Simulation summary

## monoclinic SrSiO3(10-1) covered by trigonal MgCl2(0001)
r²SCAN+rVV10 with HSE06 band edges results
barrier height for holes going from MgCl2 to SrSiO3: 0.621 eV
barrier height for electrons going from SrSiO3 to MgCl2: 1.17 eV

## P-4m2 InGaP2(112) [zincblende (110)] on F-43m AlAs(110)
r²SCAN+rVV10 results
remark: not checked against measurements
barrier height for holes going from InGaP2 to AlAs: 0.20 eV
barrier height for electrons going from AlAs to InGaP2: -0.09 eV

## cubic Cu3TaSe4(100) covered by cubic C(100)
r²SCAN+rVV10 with HSE06 band edges results
barrier height for holes going from C to Cu3TaSe4: -0.434 eV
barrier height for electrons going from Cu3TaSe4 to C: 2.48 eV

## tetragonal TlAlF4(001) covered by cubic C(100)
r²SCAN+rVV10 with HSE06 band edges results
barrier height for holes going from C to TlAlF4: 0.61 eV
barrier height for electrons going from TlAlF4 to C: 0.65 eV

## hexagonal InN(0001)A covered by trigonal BiPO4(0001)
r²SCAN+rVV10 with HSE06 band edges results
barrier height for holes going from BiPO4 to InN: -1.15 eV

## rhombohedral B(10-11) covered by cubic Xe(111)
r²SCAN+rVV10 with HSE06 band edges results
barrier height for holes going from Xe to B: -3.92 eV
barrier height for electrons going from B to Xe: 0.999 eV

## I4/mmm SnF4(001) on Fm-3m HgF2(110), fit 2
r²SCAN+rVV10 with HSE06 band edges results
barrier height for holes going from SnF4 to HgF2: -4.41 eV
barrier height for electrons going from HgF2 to SnF4: -1.36 eV

## tetragonal Ba3In2O6(001) covered by tetragonal BaTiO3(110)
r²SCAN+rVV10 with HSE06 band edges results
barrier height for holes going from BaTiO3 to Ba3In2O6: -0.973 eV
barrier height for electrons going from Ba3In2O6 to BaTiO3: 0.195 eV

## tetragonal CdSnP2(101) covered by monoclinic AlWO4(20-1)
r²SCAN+rVV10 with HSE06 band edges results
barrier height for holes going from AlWO4 to CdSnP2: -1.75 eV
barrier height for electrons going from CdSnP2 to AlWO4: -0.62 eV

## cubic BaSnO3(100) covered by cubic GaSb(110)
r²SCAN+rVV10 with HSE06 band edges results
barrier height for holes going from GaSb to BaSnO3: 2.62 eV
barrier height for electrons going from BaSnO3 to GaSb: 0.647 eV

## PbFCl-type CaHBr(001) covered by tetragonal ZnGeP2(100)
r²SCAN+rVV10 with HSE06 band edges results
barrier height for holes going from ZnGeP2 to CaHBr: 1.53 eV
barrier height for electrons going from CaHBr to ZnGeP2: -1.76 eV

## orthorhombic NaAlF4(010) covered by hexagonal BN(0001)
r²SCAN+rVV10 with HSE06 band edges results
barrier height for holes going from BN to NaAlF4: 3.47 eV
barrier height for electrons going from NaAlF4 to BN: -0.31 eV

## orthorhombic ScAlN2(010) [wurtzite (10-10)] covered by tetragonal TmOI(001)
r²SCAN+rVV10 with HSE06 band edges results
remark: 4f levels left out
barrier height for holes going from TmOI to ScAlN2: -2.09 eV
barrier height for electrons going from ScAlN2 to TmOI: -2.29 eV

## cubic CaO(100) covered by orthorhombic P2O5(100)
r²SCAN+rVV10 with HSE06 band edges results
barrier height for holes going from P2O5 to CaO: -5.77 eV
barrier height for electrons going from CaO to P2O5: -3.47 eV

## triclinic Fe3Al2Si3(001) covered by β-TeO3(12-32)
r²SCAN+rVV10 with HSE06 band edges results
barrier height for holes going from TeO3 to Fe3Al2Si3: -3.34 eV
barrier height for electrons going from Fe3Al2Si3 to TeO3: -1.20 eV

## monoclinic ZrO2(11-1) covered by cubic SrTe(100)
r²SCAN+rVV10 with HSE06 band edges results
barrier height for holes going from SrTe to ZrO2: 2.96 eV
barrier height for electrons going from ZrO2 to SrTe: -0.0457 eV

## cubic Ge(110) covered by rhombohedral SrZrN2(10-14)
r²SCAN+rVV10 with HSE06 band edges results
barrier height for holes going from SrZrN2 to Ge: -1.03 eV
barrier height for electrons going from Ge to SrZrN2: -0.56 eV

## hexagonal YCuO2(11-20) covered by hexagonal WS2(0001)
r²SCAN+rVV10 with HSE06 band edges results
barrier height for holes going from WS2 to YCuO2: -0.178 eV
barrier height for electrons going from YCuO2 to WS2: -2.60 eV

## C2/c Bi2Ti4O11(100) on R-3m Bi2GeTe4(0001)
r²SCAN+rVV10 with HSE06 band edges results
barrier height for holes going from Bi2Ti4O11 to Bi2GeTe4: -1.68 eV
barrier height for electrons going from Bi2GeTe4 to Bi2Ti4O11: 1.53 eV

## P63mc CdS(10-10) on I4/mmm La2O2Te(101)
r²SCAN+rVV10 with HSE06 band edges results
barrier height for holes going from CdS to La2O2Te: -1.37 eV
barrier height for electrons going from La2O2Te to CdS: -1.79 eV

## trigonal ZrSe2(0001) covered by chalcopyrite MgGeP2(110)
r²SCAN+rVV10 with HSE06 band edges results
barrier height for holes going from MgGeP2 to ZrSe2: 0.0624 eV
barrier height for electrons going from ZrSe2 to MgGeP2: 1.30 eV

## hexagonal WSe2(0001) covered by half-Heusler LiAlGe(110)
r²SCAN+rVV10 with HSE06 band edges results
barrier height for holes going from LiAlGe to WSe2: 1.09 eV
barrier height for electrons going from WSe2 to LiAlGe: 0.000850 eV

## orthorhombic Sb2Se3(101) covered by cubic Cu3TaS4(110)
r²SCAN+rVV10 with HSE06 band edges results
barrier height for holes going from Cu3TaS4 to Sb2Se3: 0.15 eV
barrier height for electrons going from Sb2Se3 to Cu3TaS4: 1.65 eV

## half-Heusler YNiSb(100) covered by hexagonal PrBr3(11-20)
r²SCAN+rVV10 with HSE06 band edges results
remark: 4f levels left out
barrier height for holes going from PrBr3 to YNiSb: -3.43 eV
barrier height for electrons going from YNiSb to PrBr3: 0.48 eV

## SnSe(010) (Cmcm) covered by hexagonal Si3N4(10-10)
r²SCAN+rVV10 with HSE06 band edges results
barrier height for holes going from Si3N4 to SnSe: -1.41 eV
barrier height for electrons going from SnSe to Si3N4: 3.89 eV

## cubic GaSb(100) covered by tetragonal InGaSb2(001) [zincblende (100)], lattice match 2
r²SCAN+rVV10 with HSE06 band edges results
remark: not checked against measurements
barrier height for holes going from InGaSb2 to GaSb: 0.08 eV
barrier height for electrons going from GaSb to InGaSb2: -0.42 eV

## R-3m GaGeTe(0001) on P-3c1 Mg4Nb2O9(0001)
r²SCAN+rVV10 with HSE06 band edges results
barrier height for holes going from GaGeTe to Mg4Nb2O9: 2.30 eV
barrier height for electrons going from Mg4Nb2O9 to GaGeTe: -2.14 eV

## tetragonal Zr3GeO8(001) covered by HfO2(001) (Pbca)
r²SCAN+rVV10 with HSE06 band edges results
barrier height for holes going from HfO2 to Zr3GeO8: 0.0515 eV
barrier height for electrons going from Zr3GeO8 to HfO2: 0.346 eV

## cubic CdTe(110) covered by skutterudite CoSb3(110)
r²SCAN+rVV10 with HSE06 band edges results
barrier height for holes going from CoSb3 to CdTe: 0.854 eV
barrier height for electrons going from CdTe to CoSb3: 0.357 eV

## R-3m RbDyO2(10-14) on I-42d SiO2(110)
r²SCAN+rVV10 with HSE06 band edges results
remark: 4f levels left out
barrier height for holes going from RbDyO2 to SiO2: 3.56 eV
barrier height for electrons going from SiO2 to RbDyO2: 0.77 eV

## c-BN(110) covered by cubic GaN(110)
r²SCAN+rVV10 with HSE06 band edges results
barrier height for holes going from GaN to BN: -0.625 eV
barrier height for electrons going from BN to GaN: -3.41 eV

## β-SiB3(110) covered by tetragonal LaOF(100)
r²SCAN+rVV10 with HSE06 band edges results
barrier height for holes going from LaOF to SiB3: -2.35 eV
barrier height for electrons going from SiB3 to LaOF: 1.86 eV